ScZnGa<sub>2</sub> [R-3m]
functional: MS2
D(E) averaged from about 0.2 eV below to about 0.2 eV above E<sub>F</sub>: 0.344 states/eV per atom
average Fermi velocity: 6.058 10⁵ m/s

Ba<sub>2</sub>Fe<sub>2</sub>Rh<sub>2</sub>As<sub>3</sub>P [C2], at 4.5 GPa
functional: PBEsol
D(E) averaged from about 0.2 eV below to about 0.2 eV above E<sub>F</sub>: 0.542 states/eV per atom

HfNbCoSi<sub>2</sub> [C2/m], (010) face, 5.7 Å film
functional: PBEsol
D(E) averaged from about 0.2 eV below to about 0.2 eV above E<sub>F</sub>: 0.887 states/eV per atom

TiNb<sub>2</sub>CN<sub>2</sub> [Cm]
functional: PBEsol
D(E) averaged from about 0.2 eV below to about 0.2 eV above E<sub>F</sub>: 0.623 states/eV per atom
isotropic shear modulus μ (Hill approximation): 169.7 GPa
Young's modulus E in the Hill approximation: 427.7 GPa
intraband plasma frequency ω<sub>p</sub> (isotropic average): 3.715 eV
direction-averaged resistivity scaling figure of merit (ρ<sub>0λ</sub>): 11.25 10⁻¹⁶ Ω m²
ν<sub>VRH</sub>: 0.260